Calculated properties

[DFT (r2SCAN)] GdPt3Si (space group P4mm) (remark: the magnetic order is undecided): magnetic moment = 0.00 μB per formula unit
[hybrid DFT (HSE06)] Ni5 Pd2 Pt2 (space group C2/m, No. 12): magnetic moment = 6.08 μB per formula unit
[hybrid DFT (HSE06)] Fe1 O6 Ti3 (space group Cmc2_1, No. 36) (remark: doubtful; another spin order may be lower): magnetic moment = 2.0 μB per formula unit
[hybrid DFT (HSE06)] B2 La1 O6 Y1 (space group Pmn2_1, No. 31): magnetic moment = 0.00 μB per formula unit